When C₇H₅N₃S₂ (P1) is calculated with PBE+D3, the net moment is 0.00 μB per formula unit.
When intermetallic EuBi₃ (P4/mmm) is calculated with AM05+U, the net moment is 0.00 μB per formula unit.
When the iron germanide Fe₅Ge₂ (P6₃cm) is calculated with DFT-r2SCAN, the net moment is 12.78 μB per formula unit.
We ran B3LYP on the magnesium beryllium selenide Mg₂₆BeSe₂₇ (Fm3̄m) and found that its net moment is 0.00 μB per formula unit.